Formula; Symmetry; Theory; Ratio of the second-greatest to the greatest of the three principal plasma energies; Share of sunlight that a flat surface absorbs [%]; Transmittance of daylight through a film 10 nm thick [%]; Plasmonic quality −ε1/ε2 at 633 nm; Reflectance at 633 nm [%]; Contrast of the reflectance between polarisations at 633 nm [points]
TiTa2Mo; F-43m; r2SCAN+rVV10; 1; 33; 31; 0.15; 48; 0